DFT results

crystal & space group & method & Cp (300 K) [J/(mol K)] & absolute entropy at 298.15 K [J/(mol K)] \\
\hline
BiY2As & P4/mmm, No. 123 & PBEsol & 98.72 & 158.96 \\